* BaMg4AgIn2 (space group R-3m): r²SCAN EFG Vzz (Ba) -2.39 ×10²¹ V/m², ηQ(Ba) 0.00, unsigned quadrupole coupling constant (QCC) of Ba 13.7 MHz, max. NQR freq. (Ba) 6.83 MHz, EFG Vzz (Ag) 3.86 ×10²¹ V/m², ηQ(Ag) 0.00
* Y4AlSi3 (space group Pmm2, no. 25): r²SCAN DOS at EF 0.57 per eV per atom
* Co5Ni6Rh (space group Cmmm, no. 65): r²SCAN net spin moment 1.24 Bohr magnetons per atom
* CsCeMo2O8 (space group P-3m1, no. 164): r2SCAN+U mean Cs Bader volume 37.1 Å3, mean Ce Bader volume 19.0 Å3, mean Mo Bader volume 11.6 Å3, mean O Bader volume 20.4 Å3
* NbWRu6Si4 (space group I4/mmm, no. 139), +1% strain applied along the [001] axis: HSE06 calculated energy gap 0.00 eV
* Yb3Pt2Ga9 (space group Immm, no. 71): r²SCAN K0 91 GPa
* Ca6N2Te3 (space group R-3c, no. 167): r2SCAN+rVV10 shortest Ca–N bond length 2.37 Å, shortest Ca–Te bond length 3.21 Å
* 2H-moly disulfide, H_{i}-Va_{Mo} associate: HSE06 total magnetization for charge state q = 0 1 Bohr magnetons